Formula & Symmetry & Method & Static permittivity & observed \\
\hline
Ba3NiSb2O9 & P63mc & r2SCAN+D4, with PBEsol+U's ε∞ & 18 & Ba3NiSb2O9 (P63/mmc): static permittivity = 14 (ceramic, at 7.8 GHz) \\